r²SCAN predicts that NbMn$_{2}$P$_{12}$ (space group C2/c) has a m$_{e}$* at 7° from c of 0.64 m_0, an electron effective mass along b of 1.9 m_0 and an electron mass in a direction 7° away from the perpendicular to the b–c plane of 3.8 m_0.